DFT-r2SCAN gives FMgNa2O4P (Pbcn, #60) a mean net atomic charge of Na from Bader analysis of 0.89 e, a mean net atomic charge of Mg from Bader analysis of 1.78 e, a mean net atomic charge of P from Bader analysis of 3.88 e, a mean net atomic charge of O from Bader analysis of -1.63 e and a mean net atomic charge of F from Bader analysis of -0.90 e. DFT-r2SCAN gives RbCuSb2Se4·H2O (Pnma, #62) a mean net atomic charge of Rb from Bader analysis of 0.84 e, a mean net atomic charge of Cu from Bader analysis of 0.40 e, a mean net atomic charge of Sb from Bader analysis of 1.00 e, a mean net atomic charge of O from Bader analysis of -1.22 e, a mean net atomic charge of H from Bader analysis of 0.57 e and a mean net atomic charge of Se from Bader analysis of -0.79 e. r2SCAN+rVV10 gives CrSe3 (P21/c) a mean net atomic charge of Cr from Bader analysis of 1.22 e and a mean net atomic charge of Se from Bader analysis of -0.41 e. DFT-r2SCAN gives Cu3GeS3Se (Cm, #8) a mean net atomic charge of Cu from Bader analysis of 0.56 e, a mean net atomic charge of Ge from Bader analysis of 1.23 e, a mean net atomic charge of Se from Bader analysis of -0.57 e and a mean net atomic charge of S from Bader analysis of -0.78 e. r2SCAN+U gives Na2AgCeBr6 (C2) a mean net atomic charge of Na from Bader analysis of 0.88 e, a mean net atomic charge of Ag from Bader analysis of 0.55 e, a mean net atomic charge of Ce from Bader analysis of 1.99 e and a mean net atomic charge of Br from Bader analysis of -0.72 e. DFT-r2SCAN gives LiNdSn (P63mc) a mean net atomic charge of Li from Bader analysis of 0.84 e, a mean net atomic charge of Nd from Bader analysis of 1.39 e and a mean net atomic charge of Sn from Bader analysis of -2.23 e. r2SCAN+rVV10 gives C2H8Ag2ClN5O3S2 (P-1, #2) a mean net atomic charge of Cl from Bader analysis of -0.66 e. DFT-r2SCAN gives B2CaO4 (Cc, #9) a mean net atomic charge of Ca from Bader analysis of 1.66 e, a mean net atomic charge of B from Bader analysis of 2.41 e and a mean net atomic charge of O from Bader analysis of -1.62 e. DFT-r2SCAN predicts that ScMnPd6 intermetallic (P4/mmm, #123) has a mean net atomic charge of Sc from Bader analysis of 1.67 e, a mean net atomic charge of Mn from Bader analysis of 0.96 e and a mean net atomic charge of Pd from Bader analysis of -0.44 e. DFT-r2SCAN predicts that Ca3Pd2Zn7 intermetallic (R-3m, #166) has a mean net atomic charge of Ca from Bader analysis of 1.33 e, a mean net atomic charge of Pd from Bader analysis of -0.76 e and a mean net atomic charge of Zn from Bader analysis of -0.35 e. r2SCAN+rVV10 gives C9H11ClFNPd (P-1, #2) a mean net atomic charge of N from Bader analysis of -1.01 e, a mean net atomic charge of H from Bader analysis of 0.06 e, a mean net atomic charge of Pd from Bader analysis of 0.55 e, a mean net atomic charge of C from Bader analysis of 0.12 e, a mean net atomic charge of Cl from Bader analysis of -0.55 e and a mean net atomic charge of F from Bader analysis of -0.70 e. r2SCAN+rVV10 gives C6H4BF3O2 (P-1, #2) a mean net atomic charge of C from Bader analysis of 0.19 e, a mean net atomic charge of H from Bader analysis of 0.37 e, a mean net atomic charge of B from Bader analysis of 2.31 e, a mean net atomic charge of O from Bader analysis of -1.44 e and a mean net atomic charge of F from Bader analysis of -0.68 e. r2SCAN+rVV10 predicts that calcium cadmium arsenide (Ca2CdAs2) (Cmc21, #36) has a mean net atomic charge of Ca from Bader analysis of 1.43 e, a mean net atomic charge of Cd from Bader analysis of 0.25 e and a mean net atomic charge of As from Bader analysis of -1.55 e. r2SCAN+rVV10 predicts that C15H11ClO2 (P21, #4) has a mean net atomic charge of C from Bader analysis of 0.12 e, a mean net atomic charge of H from Bader analysis of 0.07 e, a mean net atomic charge of O from Bader analysis of -1.20 e and a mean net atomic charge of Cl from Bader analysis of -0.24 e. r2SCAN+rVV10 gives Tl5In3Se8 (P-42m) a mean net atomic charge of Tl from Bader analysis of 0.60 e, a mean net atomic charge of In from Bader analysis of 1.12 e and a mean net atomic charge of Se from Bader analysis of -0.80 e. DFT-r2SCAN predicts that sodium copper uranium sulfide (Na2Cu2US4) (C2/m, #12) has a mean net atomic charge of Na from Bader analysis of 0.88 e, a mean net atomic charge of Cu from Bader analysis of 0.44 e, a mean net atomic charge of U from Bader analysis of 2.01 e and a mean net atomic charge of S from Bader analysis of -1.16 e.